| Crystal | Space group | Method | Result | experimental value |
|---|---|---|---|---|
| Au-In compound AuIn2 | No. 166 | DFT (r2SCAN) | mass per unit volume 9.46 g/cm3; energy above the convex hull of competing phases 132 meV per atom; energy of cohesion 2.92 eV atom⁻¹; DOS(EF) 0.26 per eV per atom | AuIn2 (Fm-3m): density 10.3 g/cm³ |
| Ni6InPo2 | No. 107 | DFT (r2SCAN) | mass per unit volume 10.18 g/cm3; energy above the convex hull of competing phases 125 meV per atom; energy of cohesion 3.82 eV atom⁻¹; DOS(EF) 0.59 per eV per atom | - |
| CsLiMoO4 (cesium lithium molybdenum oxide) | No. 146 | r2SCAN+rVV10 | mass per unit volume 3.60 g/cm3; energy above the convex hull of competing phases -8 meV per atom; energy of cohesion 5.17 eV atom⁻¹ | - |
| Rb2HgI4 (rubidium mercury iodide) | No. 4 | r2SCAN+rVV10 | mass per unit volume 4.69 g/cm3; energy of cohesion 2.31 eV atom⁻¹ | - |
| Cs6V2Br5F7 | P4mm | r2SCAN+U | mass per unit volume 4.51 g/cm3; energy above the convex hull of competing phases 38 meV per atom | - |
| Li2FeCrO4 (lithium iron chromium oxide) | No. 74 | DFT-PBE | mass per unit volume 4.29 g/cm3; energy above the convex hull of competing phases 26 meV per atom; energy of cohesion 4.90 eV atom⁻¹ | - |
| Hf-Ta-Rh-Al compound HfTa2Rh4Al | No. 123 | DFT-PBE | mass per unit volume 12.92 g/cm3; energy above the convex hull of competing phases -1 meV per atom; energy of cohesion 6.87 eV atom⁻¹; DOS(EF) 0.43 per eV per atom | - |
| Rb2Mn2CrS4 (rubidium manganese chromium sulfide) | No. 72 | DFT (r2SCAN) | mass per unit volume 3.49 g/cm3; energy above the convex hull of competing phases 31 meV per atom; energy of cohesion 3.79 eV atom⁻¹ | - |